WRe2 in Fmmm, #69 was studied in PET-OMat-S (machine-learned potential), where its cell volume V (12 atoms) equals 185.9 Å³ and its volume per atom equals 15.49 Å³.